Calculated properties

We ran r²SCAN on cubic Y6In2O (Fm-3m) and found that its σ_abs/V for a small spherical nanoparticle in water at λ = 400–700 nm is 24 μm²/μm³ and its σ_abs/V for a small spherical nanoparticle in water at λ = 700–1350 nm is 5.1 μm²/μm³. When hexagonal Zr6PdP2 (P-62m) is calculated with r²SCAN, the σ_abs/V for a small spherical nanoparticle in water at λ = 400–700 nm is 15 μm²/μm³ and the σ_abs/V for a small spherical nanoparticle in water at λ = 700–1350 nm is 4.0 μm²/μm³.